Calculated properties

At the r2SCAN+rVV10 level, AgCuAl2Te4 [I-42m, #121] shows an electron effective mass in the ab plane of 0.16 m_e and an electron effective mass along c of 0.22 m_e. According to r2SCAN+rVV10, Cs2EuAt4 [I4/mmm, #139] has an electron effective mass in the ab plane of 0.29 m_e and an electron effective mass along c of 0.30 m_e. At the r²SCAN level, MnPdS4 [Imma, #74] shows an electron effective mass along c of 0.46 m_e, a m_e* along b of 0.47 m_e and an electron effective mass along the a axis of 0.57 m_e. According to r2SCAN+rVV10, C12H8Cl2O9Pb2S2 [P-1, #2] has an effective mass of electrons at an angle of 10° to the normal of the ab plane of 2.7 m_e, a m_e* at 11° from b of 4.3 m_e and an electron effective mass at 9° from the normal to the bc plane of 27 m_e. According to r²SCAN, AgInF4 [C2/c, #15] has an electron effective mass along a direction 19° from [100] of 0.45 m_e, a m_e* along b of 0.47 m_e and an effective mass of electrons at an angle of 19° to the normal of the ab plane of 0.49 m_e. At the r2SCAN+rVV10 level, CsTmCdBr6 [P312, #149] shows an electron effective mass in the ab plane of 0.58 m_e and an electron effective mass along c of 1.2 m_e. At the r²SCAN level, CsAg3F6 [P1, #1] shows a m_e* along [101] of 0.31 m_e, an electron effective mass at 7° from [011] of 6.4 m_e and an electron effective mass at 6° from [110] of 7.4 m_e. At the r2SCAN+rVV10 level, K2TlRuBr6 [P-1, #2] shows an electron effective mass at 18° from [1−11] of 1.5 m_e, an electron effective mass at 20° from [11−1] of 2.1 m_e and an electron effective mass at 17° from [1−1−1] of 11 m_e.